DFT results

At the vdW-DF2 level, hcp aluminium [No. 194] (uniaxially strained by +1.6% along [0001]) shows a lowest zone-centre optic mode frequency (negative when imaginary) of 108.1 cm⁻¹.

According to DFT-PBEsol, Sr3Al2As3P [No. 5] (under uniaxial strain of +2.4% in the [100] direction, other dimensions fixed) has a lowest zone-centre optic mode frequency (negative when imaginary) of 54.43 cm⁻¹.

According to DFT (r2SCAN), AgPN2 [I-42d] has a lowest zone-centre optic mode frequency (negative when imaginary) of 98.48 cm⁻¹.

At the PBE0 level, spinel cadmium indium oxide [No. 227] (uniaxially strained by +0.5% along [001]) shows a lowest zone-centre optic mode frequency (negative when imaginary) of 89.55 cm⁻¹.